First-principles data

| crystal | space group | functional | volume [Å³ per atom] |
|---|---|---|---|
| Pt2Ni3Ti3 | Pmmm | r2SCAN meta-GGA | 13.5 |
| CdK2H4 | I4/mmm | DFT-LDA | 15.0 |
| MoRu2VN4 | P3m1 | r2SCAN meta-GGA | 9.8 |
| ZnIr5Mn2B2 | P4/mbm | r2SCAN meta-GGA | 12.7 |
| NiCoMn6 | P4/mmm | r2SCAN meta-GGA | 12.7 |
| Pb2SeTe | R-3m | PET-OMAD-S (machine-learned potential) | 30.9 |
| BeS | P4_2/mnm | r2SCAN meta-GGA | 15.1 |
| K2N2F | C2/m | PET-MAD-S 1.6 (machine-learned potential) | 18.2 |